Simulation summary

Compound	Space group	Theory	Result
Zr(TeO3)2	#92	r2SCAN	unit cell volume (36 atoms) 582.1 Å³
YCo3Ni2	#191	r2SCAN	conventional cell volume (Z = 1) 81.72 Å³; volume per atom 13.62 Å³
VTaC2	#141	PET-OMat-S (machine-learned potential)	cell volume (Z = 4) 164.3 Å³; volume per atom 10.27 Å³
MgPNS2	#147	r2SCAN+rVV10	cell volume V (40 atoms) 699.6 Å³
YTi2Sn	#63	r2SCAN	unit-cell volume (16 atoms) 359.4 Å³; volume per atom 22.46 Å³
B1 lanthanum phosphide	-	r2SCAN+D4	unit-cell volume (8 atoms) 221.9 Å³
ScIn2Te2S2	#8	r2SCAN	volume of the unit cell (Z = 2) 379.0 Å³; volume per atom 27.07 Å³
Al2GaB2P5	Cm	PBEsol	volume of the unit cell 328.1 Å³; number of atoms in the cell 20
Nb4P3N	#160	r2SCAN+rVV10	volume of the conventional unit cell (hexagonal axes) 697.0 Å³; number of formula units Z 6; volume per atom 14.52 Å³
TiMoN	#160	LDA	unit cell volume (hexagonal axes, Z = 3) 106.0 Å³
HfVGa	P4/nmm	HSE06	unit-cell volume (6 atoms) 100.7 Å³; volume per atom 16.79 Å³
ordered Sc0.8Ga0.2N	#87	MACE-MPA-0 (machine-learned potential)	unit cell volume (20 atoms) 222.4 Å³
Y2PdO4	#139	MACE-MPA-0 (machine-learned potential)	conventional cell volume 187.6 Å³; number of atoms in the cell 14
BaCuGe3	#107	MACE-MPA-0 (machine-learned potential)	cell volume (10 atoms) 220.4 Å³
MoAl	#194	MACE-MPA-0 (machine-learned potential)	conventional cell volume (4 atoms) 62.01 Å³
Li3FeNi2O6	#12	PBE+U	cell volume V (Z = 2) 214.1 Å³